First-principles data

* RbSbF6 in R-3: DFT-r2SCAN electron DOS effective mass 0.84 m_e, 300 K effective density of conduction-band states NC 1.9e+19 cm⁻³, energy difference between the first and second conduction bands 4.97 eV, hole eff. mass 27 m_e, m*_DOS,h 39 m_e, effective density of states in the valence band at room temperature 6.2e+21 cm⁻³